{"formula": "PdPtAl4", "sg": "P4/mmm", "xc": "r²SCAN", "total spin moment per formula unit [μB]": 0.00}
{"formula": "Mo3Al2C", "sg": "P4132", "xc": "r²SCAN", "total spin moment per formula unit [μB]": 0.00}
{"formula": "NaPdIn", "sg": "Cmcm", "xc": "r²SCAN", "total spin moment per formula unit [μB]": 0.00}
{"formula": "K2NiCl4", "sg": "I4/mmm", "xc": "MS0", "remark": "doubtful: the run may have ended in a false, metastable or unconverged electronic or spin state", "total spin moment per formula unit [μB]": 0.50}